At the PBEsol+SOC level, HfCu2P2 (space group P-3m1, trigonal) shows a resistivity at 300 K (a) of 24 μΩ cm and a resistivity at 300 K (c) of 16 μΩ cm.
At the r²SCAN level, Zr3NbC2N2 (space group R-3m) shows a resistivity at 300 K (a) of 21 μΩ cm and a resistivity at 300 K (c) of 26 μΩ cm.
According to PBEsol+SOC, LaOsSi3 (space group I4mm, tetragonal) has a resistivity at 300 K (a) of 37 μΩ cm and a resistivity at 300 K (c) of 23 μΩ cm.
According to GGA-PBEsol, tulameenite (FePt2Cu) has a resistivity at 300 K (a) of 23 μΩ cm and a resistivity at 300 K (c) of 16 μΩ cm.